DFT results

Crystal & Space group & Theory & Result \\
\hline
BaSr2Au8Sn3 & C2/m, No. 12 & r²SCAN & electric field gradient V_zz at Ba -5.08 ×10²¹ V/m²; η_Q(Ba) 0.65; Ba quadrupolar coupling constant C_Q (absolute value) 29.0 MHz; highest nuclear quadrupole resonance frequency of barium 15.5 MHz; electric field gradient V_zz at Sr 1.29 ×10²¹ V/m²; η_Q(Sr) 0.36 \\
ZrTiRh2Sb2 & Pm, No. 6 & r²SCAN with spin–orbit coupling & bandgap (r2SCAN, SOC included) 1.02 eV \\
Ag7Zn3Al2 & P-1, No. 2 & r²SCAN & Ag 4d orbital occupancy per atom 9.8; centre of gravity of the occupied Ag 4d states with respect to the Fermi energy -5.29 eV; Zn 3d orbital occupancy per atom 10; centre of gravity of the occupied Zn 3d states with respect to the Fermi energy -7.83 eV; Al 3p orbital occupancy per atom 3.0; centre of gravity of the occupied Al 3p states with respect to the Fermi energy -3.50 eV \\
Cs3Ca2At2Cl5 & I4/mmm, No. 139 & r²SCAN+rVV10 & hole effective mass in the ab plane 1.4 m_e \\